First-principles data

Q: What does CHGNet 0.3.0 (machine-learned potential) give for K2NaRhF6 (Fm-3m)?
A: The volume of the conventional unit cell (Z = 4) is 616.0 Å³.

Q: What does r2SCAN give for Ca3Ga2GeSi (Imm2)?
A: The volume of the conventional unit cell is 332.5 Å³ and the number of formula units Z is 2.